First-principles data

compound & space group & functional & result \\
\hline
ordered MgIn0.5Ga1.5 & C2/c, #15 & r2SCAN & field gradient Vzz (Mg) 0.26 ×10²¹ V/m²; field gradient's asymmetry (Mg) 0.66; quadrupole coupling size (Mg) 1.23 MHz; highest NQR line (Mg) 0.344 MHz; field gradient Vzz (In) -2.16 ×10²¹ V/m²; field gradient's asymmetry (In) 0.37 \\
Ir5ScY4 & P4/mmm, #123 & r2SCAN & field gradient Vzz (Sc) -0.13 ×10²¹ V/m²; field gradient's asymmetry (Sc) 0.00; quadrupole coupling size (Sc) 0.674 MHz; highest NQR line (Sc) 0.144 MHz \\